Calculated properties

Task: estimate the DFT (r2SCAN) result for Ba2Mg3Pd2 (space group C2/m).
Answer: colour CIELAB (L*) 79, colour CIELAB (a*) 3, colour CIELAB (b*) 7 and colour CIELAB (C*) 7

Task: estimate the DFT (r2SCAN) result for Rb₃Cd₄F₁₂ (space group Im3̄m).
Answer: colour CIELAB (L*) 6, colour CIELAB (a*) -2, colour CIELAB (b*) -14 and colour CIELAB (C*) 14

Task: estimate the DFT (r2SCAN) result for Ti₅RhGa₆ (space group Immm).
Answer: colour CIELAB (L*) 77, colour CIELAB (a*) 0.00, colour CIELAB (b*) 5 and colour CIELAB (C*) 5

Task: estimate the DFT (r2SCAN) result for YPd2Sb (space group Fm-3m).
Answer: colour CIELAB (L*) 80, colour CIELAB (a*) 1, colour CIELAB (b*) 23 and colour CIELAB (C*) 23

Task: estimate the DFT (r2SCAN) result for Ag₂Au₈In₃ (space group C2/m).
Answer: colour CIELAB (L*) 89, colour CIELAB (a*) 1, colour CIELAB (b*) 7 and colour CIELAB (C*) 7

Q: What does DFT (r2SCAN) give for La₃Mg₃Ir₂In (space group P6̄2m)?
A: The colour CIELAB (L*) is 79, the colour CIELAB (a*) is 1, the colour CIELAB (b*) is 0.00 and the colour CIELAB (C*) is 1.

Q: What does DFT (r2SCAN) give for Hf2MoRu (space group P4/mmm)?
A: The colour CIELAB (L*) is 78, the colour CIELAB (a*) is -2, the colour CIELAB (b*) is 3 and the colour CIELAB (C*) is 4.

Task: estimate the DFT (r2SCAN) result for Ba₂SrGe₂ (space group Immm).
Answer: colour CIELAB (L*) 75, colour CIELAB (a*) -1, colour CIELAB (b*) 5 and colour CIELAB (C*) 5

Q: What does DFT (r2SCAN) give for Hf₆ZnIn (space group P4/mmm)?
A: The colour CIELAB (L*) is 82, the colour CIELAB (a*) is 0.00, the colour CIELAB (b*) is 6 and the colour CIELAB (C*) is 6.

Task: estimate the DFT (r2SCAN) result for Fe₆CoAl (space group P4/mmm).
Answer: colour CIELAB (L*) 79, colour CIELAB (a*) -1, colour CIELAB (b*) 2 and colour CIELAB (C*) 2

Q: What does DFT (r2SCAN) give for CaAg₃ (space group R3̄m)?
A: The colour CIELAB (L*) is 93, the colour CIELAB (a*) is -1, the colour CIELAB (b*) is 7 and the colour CIELAB (C*) is 8.

Task: estimate the DFT (r2SCAN) result for La3RuGa3Ge2 (space group P-62m).
Answer: colour CIELAB (L*) 78, colour CIELAB (a*) -2, colour CIELAB (b*) -1 and colour CIELAB (C*) 3

Q: What does r2SCAN+rVV10 give for ScPTe (space group Pmmn)?
A: The colour CIELAB (L*) is 65, the colour CIELAB (a*) is 8, the colour CIELAB (b*) is -9 and the colour CIELAB (C*) is 12.

Task: estimate the DFT (r2SCAN) result for ScNiPtGa (space group P6̄m2).
Answer: colour CIELAB (L*) 76, colour CIELAB (a*) 3, colour CIELAB (b*) 7 and colour CIELAB (C*) 8

Task: estimate the DFT (r2SCAN) result for Mg₂NbGa₄ (space group I4/mmm).
Answer: colour CIELAB (L*) 74, colour CIELAB (a*) 3, colour CIELAB (b*) -7 and colour CIELAB (C*) 8

Task: estimate the DFT (r2SCAN) result for TiNiAl₂ (space group P4/mmm).
Answer: colour CIELAB (L*) 76, colour CIELAB (a*) 3, colour CIELAB (b*) 3 and colour CIELAB (C*) 4

Q: What does DFT (r2SCAN) give for ScRhGa₃ (space group Pm3̄m)?
A: The colour CIELAB (L*) is 76, the colour CIELAB (a*) is 1, the colour CIELAB (b*) is 4 and the colour CIELAB (C*) is 4.

Q: What does DFT (r2SCAN) give for Y₂Cu₃Zn₂ (space group C2/m)?
A: The colour CIELAB (L*) is 80, the colour CIELAB (a*) is -1, the colour CIELAB (b*) is 7 and the colour CIELAB (C*) is 7.

Task: estimate the DFT (r2SCAN) result for Ba₂CuAu₆Si (space group R3̄m).
Answer: colour CIELAB (L*) 75, colour CIELAB (a*) 1, colour CIELAB (b*) -1 and colour CIELAB (C*) 2

Q: What does DFT (r2SCAN) give for Mg₅Au (space group Cmcm)?
A: The colour CIELAB (L*) is 94, the colour CIELAB (a*) is 0.00, the colour CIELAB (b*) is 1 and the colour CIELAB (C*) is 1.

Task: estimate the DFT (r2SCAN) result for Rh₄Ir₄Pt₅ (space group I4/m).
Answer: colour CIELAB (L*) 91, colour CIELAB (a*) 0.00, colour CIELAB (b*) 2 and colour CIELAB (C*) 2

Task: estimate the r2SCAN+rVV10 result for ThSbTe (space group P4/nmm).
Answer: colour CIELAB (L*) 66, colour CIELAB (a*) -2, colour CIELAB (b*) -9 and colour CIELAB (C*) 9

Q: What does DFT (r2SCAN) give for CaLaCo₄B₄ (space group P4/mmm)?
A: The colour CIELAB (L*) is 71, the colour CIELAB (a*) is 3, the colour CIELAB (b*) is 6 and the colour CIELAB (C*) is 7.

Q: What does DFT (r2SCAN) give for Sr₂Au₄Zn₃Si (space group P4̄m2)?
A: The colour CIELAB (L*) is 87, the colour CIELAB (a*) is -2, the colour CIELAB (b*) is 0.00 and the colour CIELAB (C*) is 2.

Q: What does DFT (r2SCAN) give for YZr₂Al (space group Cmcm)?
A: The colour CIELAB (L*) is 76, the colour CIELAB (a*) is 3, the colour CIELAB (b*) is -3 and the colour CIELAB (C*) is 4.

Task: estimate the DFT (r2SCAN) result for TaPd₁₂Zn₃ (space group P4/mmm).
Answer: colour CIELAB (L*) 85, colour CIELAB (a*) -4, colour CIELAB (b*) 9 and colour CIELAB (C*) 10

Task: estimate the DFT (r2SCAN) result for ordered Ta₀.₅Nb₀.₅Co₂ (space group F4̄3m).
Answer: colour CIELAB (L*) 81, colour CIELAB (a*) 2, colour CIELAB (b*) 2 and colour CIELAB (C*) 3

Q: What does DFT (r2SCAN) give for MnCoCuZn (space group F-43m)?
A: The colour CIELAB (L*) is 80, the colour CIELAB (a*) is -6, the colour CIELAB (b*) is 15 and the colour CIELAB (C*) is 16.

Q: What does DFT (r2SCAN) give for Ca₂La₂Ru (space group P4/mmm)?
A: The colour CIELAB (L*) is 81, the colour CIELAB (a*) is -2, the colour CIELAB (b*) is 10 and the colour CIELAB (C*) is 10.

Q: What does DFT (r2SCAN) give for Zr₉Mo₄Rh (space group P6₃/mmc)?
A: The colour CIELAB (L*) is 82, the colour CIELAB (a*) is 1, the colour CIELAB (b*) is 1 and the colour CIELAB (C*) is 2.

Task: estimate the DFT (r2SCAN) result for Y₄Ru₂Ag (space group R3̄m).
Answer: colour CIELAB (L*) 79, colour CIELAB (a*) 1, colour CIELAB (b*) 5 and colour CIELAB (C*) 5

Task: estimate the DFT (r2SCAN) result for NiRu4Al5 (space group P4/mmm).
Answer: colour CIELAB (L*) 68, colour CIELAB (a*) 9, colour CIELAB (b*) 0.00 and colour CIELAB (C*) 9